Calculated properties

PBEsol predicts that BaSrZn2Si2 (space group P-6m2) has a volume of the conventional unit cell of 587.8 Å³, a number of atoms in the cell of 24 and a volume per atom of 24.49 Å³. PBEsol gives WMoO6 (space group P4/mmm) a unit cell volume of 109.6 Å³, a number of formula units Z of 1 and a volume per atom of 13.70 Å³. HSE06 gives NbCu2Al (space group P4/mmm) a volume of the conventional unit cell of 55.76 Å³ and a number of formula units Z of 1. SevenNet-l3i5 (machine-learned potential) gives InGaPAs (space group R3m) a cell volume (hexagonal axes) of 301.5 Å³ and a number of formula units Z of 3. r²SCAN predicts that Y4Ga6Al7 (space group Im-3m) has a unit cell volume of 646.7 Å³, a number of atoms in the cell of 34 and a volume per atom of 19.02 Å³. r²SCAN predicts that LaPtCu4 (space group F-43m) has a volume of the unit cell (Z = 4) of 367.2 Å³. r²SCAN gives GeS2 (space group Pnnm) a conventional cell volume (Z = 2) of 133.4 Å³. PBE predicts that HfTaMoC3 (space group C2/c) has a cell volume of 271.9 Å³ and a number of atoms in the cell of 24. PET-OMat-S (machine-learned potential) predicts that TiV2NbO8 (space group Pm) (remark: doubtful: it relaxed to a cell whose proportions differ from the given one's by over 8%) has a volume of the conventional unit cell of 215.0 Å³ and a number of formula units Z of 1. LDA gives rubidium iron molybdate (RbFeMo2O8) (space group P-3m1) a volume of the conventional unit cell (12 atoms) of 185.5 Å³. r2SCAN+SOC predicts that PtAs (space group P63/mmc) has a unit cell volume (4 atoms) of 71.04 Å³. r²SCAN gives TaW2CN2 (space group Cm) a conventional cell volume (12 atoms) of 125.3 Å³.